We ran r²SCAN on HgBi2F8 in C2/m and found that its static k value is 25.2. When praseodymium substituting for lanthanum (PrLa) in Ruddlesden–Popper BaLa2In2O7 (in the growth that favours it most) is calculated with r²SCAN with HSE06 band edges, the defect formation energy at the valence band maximum (q = 0) is -0.03 eV.